First-principles data

Calculations on Ca2Al2Se5 [P-3m1] (+1% biaxial strain in the (0001) plane) with rVV10 yield a calculated smallest direct gap of 0.474 eV.